Calculated properties

r2SCAN gives La₂CoCu intermetallic in Amm2, No. 38 a ħω_p of 1.99 eV, a root-mean-square Fermi velocity of 2.29 ×10⁵ m/s, a product of resistivity and mean free path of 30.3 ×10⁻¹⁶ Ω m², a plasma frequency along the direction where it is lowest of 1.67 eV, a largest principal plasma frequency of 2.42 eV and a ρλ along the most favorable axis of 21.6 ×10⁻¹⁶ Ω m².
r2SCAN predicts that Y₃ScIn₂ intermetallic in Cmmm, No. 65 has a ħω_p of 2.37 eV, a root-mean-square Fermi velocity of 2.86 ×10⁵ m/s, a product of resistivity and mean free path of 26.0 ×10⁻¹⁶ Ω m², a plasma frequency along the direction where it is lowest of 2.05 eV, a largest principal plasma frequency of 2.58 eV and a ρλ along the most favorable axis of 22.7 ×10⁻¹⁶ Ω m².
r2SCAN predicts that W₂RhPt₆ intermetallic in C2/m, No. 12 has a ħω_p of 5.16 eV, a root-mean-square Fermi velocity of 4.47 ×10⁵ m/s, a product of resistivity and mean free path of 8.84 ×10⁻¹⁶ Ω m², a plasma frequency along the direction where it is lowest of 3.45 eV, a largest principal plasma frequency of 7.28 eV and a ρλ along the most favorable axis of 4.66 ×10⁻¹⁶ Ω m².
r2SCAN predicts that Ti₂CTe in P6₃/mmc, No. 194 has a ħω_p of 2.92 eV, a root-mean-square Fermi velocity of 3.84 ×10⁵ m/s, a product of resistivity and mean free path of 25.1 ×10⁻¹⁶ Ω m², a plasma frequency along the direction where it is lowest of 2.82 eV, a largest principal plasma frequency of 3.10 eV and a ρλ along the most favorable axis of 23.3 ×10⁻¹⁶ Ω m².
r2SCAN predicts that Sr2Pd3Zn6 in P-62m has a ħω_p of 5.20 eV, a root-mean-square Fermi velocity of 7.30 ×10⁵ m/s, a product of resistivity and mean free path of 14.1 ×10⁻¹⁶ Ω m², a plasma frequency along the direction where it is lowest of 5.12 eV, a largest principal plasma frequency of 5.35 eV and a ρλ along the most favorable axis of 12.5 ×10⁻¹⁶ Ω m².
r2SCAN predicts that Ca₃PdGa₂ intermetallic in Pnma, No. 62 has a ħω_p of 2.91 eV, a root-mean-square Fermi velocity of 3.66 ×10⁵ m/s, a product of resistivity and mean free path of 22.6 ×10⁻¹⁶ Ω m², a plasma frequency along the direction where it is lowest of 1.98 eV, a largest principal plasma frequency of 4.18 eV and a ρλ along the most favorable axis of 11.5 ×10⁻¹⁶ Ω m².
r2SCAN predicts that VMoCr14 in Cmmm has a ħω_p of 3.46 eV, a root-mean-square Fermi velocity of 5.62 ×10⁵ m/s, a product of resistivity and mean free path of 24.1 ×10⁻¹⁶ Ω m², a plasma frequency along the direction where it is lowest of 3.22 eV, a largest principal plasma frequency of 3.69 eV and a ρλ along the most favorable axis of 20.5 ×10⁻¹⁶ Ω m².
r2SCAN gives BiPdF6 in Fm-3m a ħω_p of 1.92 eV, a root-mean-square Fermi velocity of 3.54 ×10⁵ m/s, a product of resistivity and mean free path of 52.4 ×10⁻¹⁶ Ω m² and a transport spin polarization of 100 %.
r2SCAN gives tantalum niobium gallium boride (TaNb₃Ga₂B₂) in P3m1, No. 156 a ħω_p of 3.45 eV, a root-mean-square Fermi velocity of 5.49 ×10⁵ m/s, a product of resistivity and mean free path of 24.1 ×10⁻¹⁶ Ω m², a plasma frequency along the direction where it is lowest of 3.40 eV, a largest principal plasma frequency of 3.55 eV and a ρλ along the most favorable axis of 21.2 ×10⁻¹⁶ Ω m².
r2SCAN gives Ca₂Rh₄Sb₃As in P-4m2, No. 115 a ħω_p of 3.50 eV, a root-mean-square Fermi velocity of 4.15 ×10⁵ m/s, a product of resistivity and mean free path of 17.7 ×10⁻¹⁶ Ω m², a plasma frequency along the direction where it is lowest of 1.57 eV, a largest principal plasma frequency of 4.14 eV and a ρλ along the most favorable axis of 12.8 ×10⁻¹⁶ Ω m².
r²SCAN+rVV10 gives Ba₂Pd₄PtBi₃ intermetallic in P-4m2, No. 115 a ħω_p of 3.90 eV, a root-mean-square Fermi velocity of 4.97 ×10⁵ m/s, a product of resistivity and mean free path of 16.7 ×10⁻¹⁶ Ω m², a plasma frequency along the direction where it is lowest of 2.35 eV, a largest principal plasma frequency of 4.47 eV and a ρλ along the most favorable axis of 12.8 ×10⁻¹⁶ Ω m².
r2SCAN gives VRh₄Ga₃ intermetallic in P4/mmm, No. 123 a ħω_p of 3.41 eV, a root-mean-square Fermi velocity of 4.39 ×10⁵ m/s, a product of resistivity and mean free path of 19.7 ×10⁻¹⁶ Ω m², a plasma frequency along the direction where it is lowest of 3.34 eV, a largest principal plasma frequency of 3.44 eV and a ρλ along the most favorable axis of 18.9 ×10⁻¹⁶ Ω m².
r2SCAN gives TaNb₃Mo intermetallic in P-1, No. 2 a ħω_p of 6.35 eV, a root-mean-square Fermi velocity of 4.90 ×10⁵ m/s, a product of resistivity and mean free path of 6.44 ×10⁻¹⁶ Ω m², a plasma frequency along the direction where it is lowest of 5.56 eV, a largest principal plasma frequency of 7.44 eV and a ρλ along the most favorable axis of 4.67 ×10⁻¹⁶ Ω m².
r2SCAN gives Y2Pd2In3 in C2/m a ħω_p of 3.95 eV, a root-mean-square Fermi velocity of 4.81 ×10⁵ m/s, a product of resistivity and mean free path of 16.5 ×10⁻¹⁶ Ω m², a plasma frequency along the direction where it is lowest of 3.66 eV, a largest principal plasma frequency of 4.20 eV and a ρλ along the most favorable axis of 14.9 ×10⁻¹⁶ Ω m².
r2SCAN gives Sc3MgRu2 in P4/mmm a ħω_p of 4.67 eV, a root-mean-square Fermi velocity of 5.21 ×10⁵ m/s, a product of resistivity and mean free path of 12.3 ×10⁻¹⁶ Ω m², a plasma frequency along the direction where it is lowest of 4.53 eV, a largest principal plasma frequency of 4.95 eV and a ρλ along the most favorable axis of 11.5 ×10⁻¹⁶ Ω m².
r2SCAN gives SrAg10Zn2 in Fmmm a ħω_p of 5.57 eV, a root-mean-square Fermi velocity of 8.68 ×10⁵ m/s, a product of resistivity and mean free path of 14.5 ×10⁻¹⁶ Ω m², a plasma frequency along the direction where it is lowest of 5.26 eV, a largest principal plasma frequency of 5.97 eV and a ρλ along the most favorable axis of 12.9 ×10⁻¹⁶ Ω m².
r²SCAN+rVV10 predicts that lanthanum yttrium sulfide (La₄YS₄) in I4/m, No. 87 has a ħω_p of 3.63 eV, a root-mean-square Fermi velocity of 4.44 ×10⁵ m/s, a product of resistivity and mean free path of 17.3 ×10⁻¹⁶ Ω m², a plasma frequency along the direction where it is lowest of 3.29 eV, a largest principal plasma frequency of 4.24 eV and a ρλ along the most favorable axis of 12.2 ×10⁻¹⁶ Ω m².
r2SCAN predicts that Ti5CuGa3 in P63/mcm has a ħω_p of 2.18 eV, a root-mean-square Fermi velocity of 2.01 ×10⁵ m/s, a product of resistivity and mean free path of 22.8 ×10⁻¹⁶ Ω m², a plasma frequency along the direction where it is lowest of 1.51 eV, a largest principal plasma frequency of 3.12 eV and a ρλ along the most favorable axis of 12.1 ×10⁻¹⁶ Ω m².
r2SCAN predicts that lanthanum copper gold germanide (La₂CuAu₃Ge₄) in P-4m2, No. 115 has a ħω_p of 4.15 eV, a root-mean-square Fermi velocity of 6.18 ×10⁵ m/s, a product of resistivity and mean free path of 19.6 ×10⁻¹⁶ Ω m², a plasma frequency along the direction where it is lowest of 3.26 eV, a largest principal plasma frequency of 4.52 eV and a ρλ along the most favorable axis of 16.4 ×10⁻¹⁶ Ω m².
r2SCAN gives Ta4InSiC2 in P-6m2 a ħω_p of 3.78 eV, a root-mean-square Fermi velocity of 4.93 ×10⁵ m/s, a product of resistivity and mean free path of 18.8 ×10⁻¹⁶ Ω m², a plasma frequency along the direction where it is lowest of 2.30 eV, a largest principal plasma frequency of 4.33 eV and a ρλ along the most favorable axis of 14.4 ×10⁻¹⁶ Ω m².
r2SCAN predicts that lanthanum copper germanide (La₃Cu₂Ge₃) in Cmcm, No. 63 has a ħω_p of 1.99 eV, a root-mean-square Fermi velocity of 2.07 ×10⁵ m/s, a product of resistivity and mean free path of 28.2 ×10⁻¹⁶ Ω m², a plasma frequency along the direction where it is lowest of 1.39 eV, a largest principal plasma frequency of 2.50 eV and a ρλ along the most favorable axis of 18.7 ×10⁻¹⁶ Ω m².
r2SCAN gives Zr2FeGe2 in C2/m a ħω_p of 2.00 eV, a root-mean-square Fermi velocity of 2.56 ×10⁵ m/s, a product of resistivity and mean free path of 34.2 ×10⁻¹⁶ Ω m², a plasma frequency along the direction where it is lowest of 1.83 eV, a largest principal plasma frequency of 2.12 eV and a ρλ along the most favorable axis of 30.7 ×10⁻¹⁶ Ω m².
r2SCAN gives Cu₂Zn₆Al intermetallic in C2/m, No. 12 a ħω_p of 8.11 eV, a root-mean-square Fermi velocity of 11.1 ×10⁵ m/s, a product of resistivity and mean free path of 8.94 ×10⁻¹⁶ Ω m², a plasma frequency along the direction where it is lowest of 7.50 eV, a largest principal plasma frequency of 9.07 eV and a ρλ along the most favorable axis of 7.37 ×10⁻¹⁶ Ω m².
r2SCAN predicts that MnNiAu in Cmcm has a ħω_p of 4.07 eV, a root-mean-square Fermi velocity of 4.87 ×10⁵ m/s, a product of resistivity and mean free path of 15.0 ×10⁻¹⁶ Ω m², a plasma frequency along the direction where it is lowest of 3.75 eV, a largest principal plasma frequency of 4.37 eV and a ρλ along the most favorable axis of 13.4 ×10⁻¹⁶ Ω m².
r2SCAN gives lanthanum copper sulfide (La₃Cu₂S₆) in I4/mmm, No. 139 a ħω_p of 2.75 eV, a root-mean-square Fermi velocity of 8.25 ×10⁵ m/s, a product of resistivity and mean free path of 54.7 ×10⁻¹⁶ Ω m², a plasma frequency along the direction where it is lowest of 0.17 eV, a largest principal plasma frequency of 3.37 eV and a ρλ along the most favorable axis of 36.7 ×10⁻¹⁶ Ω m².
r2SCAN predicts that scandium palladium antimonide (ScPd₈Sb₂) in Immm, No. 71 has a ħω_p of 3.87 eV, a root-mean-square Fermi velocity of 5.53 ×10⁵ m/s, a product of resistivity and mean free path of 19.3 ×10⁻¹⁶ Ω m², a plasma frequency along the direction where it is lowest of 2.97 eV, a largest principal plasma frequency of 4.95 eV and a ρλ along the most favorable axis of 12.1 ×10⁻¹⁶ Ω m².
r2SCAN predicts that Y₂Ni₄GeSi₃ in P-4m2, No. 115 has a ħω_p of 4.92 eV, a root-mean-square Fermi velocity of 5.27 ×10⁵ m/s, a product of resistivity and mean free path of 11.1 ×10⁻¹⁶ Ω m², a plasma frequency along the direction where it is lowest of 3.92 eV, a largest principal plasma frequency of 5.35 eV and a ρλ along the most favorable axis of 9.32 ×10⁻¹⁶ Ω m².
r2SCAN predicts that Rh₂Ir₃Cu intermetallic in C2/c, No. 15 has a ħω_p of 3.97 eV, a root-mean-square Fermi velocity of 2.70 ×10⁵ m/s, a product of resistivity and mean free path of 9.55 ×10⁻¹⁶ Ω m², a plasma frequency along the direction where it is lowest of 3.28 eV, a largest principal plasma frequency of 4.56 eV and a ρλ along the most favorable axis of 7.95 ×10⁻¹⁶ Ω m².
r2SCAN predicts that palladium aluminum selenide (Pd₈Al₂Se) in C2/m, No. 12 has a ħω_p of 3.78 eV, a root-mean-square Fermi velocity of 4.64 ×10⁵ m/s, a product of resistivity and mean free path of 17.1 ×10⁻¹⁶ Ω m², a plasma frequency along the direction where it is lowest of 3.09 eV, a largest principal plasma frequency of 4.52 eV and a ρλ along the most favorable axis of 12.8 ×10⁻¹⁶ Ω m².
r2SCAN gives BaAu4Zn6 in P-6m2 a ħω_p of 5.30 eV, a root-mean-square Fermi velocity of 6.82 ×10⁵ m/s, a product of resistivity and mean free path of 13.1 ×10⁻¹⁶ Ω m², a plasma frequency along the direction where it is lowest of 4.48 eV, a largest principal plasma frequency of 6.63 eV and a ρλ along the most favorable axis of 9.20 ×10⁻¹⁶ Ω m².
r2SCAN gives Y₂Fe₂Si₂C in C2/m, No. 12 a ħω_p of 1.43 eV, a root-mean-square Fermi velocity of 2.02 ×10⁵ m/s, a product of resistivity and mean free path of 52.9 ×10⁻¹⁶ Ω m², a plasma frequency along the direction where it is lowest of 1.14 eV, a largest principal plasma frequency of 1.59 eV and a ρλ along the most favorable axis of 42.0 ×10⁻¹⁶ Ω m².
r2SCAN gives MoPd₃ intermetallic in I4/mmm, No. 139 a ħω_p of 5.05 eV, a root-mean-square Fermi velocity of 4.67 ×10⁵ m/s, a product of resistivity and mean free path of 9.53 ×10⁻¹⁶ Ω m², a plasma frequency along the direction where it is lowest of 3.10 eV, a largest principal plasma frequency of 5.78 eV and a ρλ along the most favorable axis of 7.40 ×10⁻¹⁶ Ω m².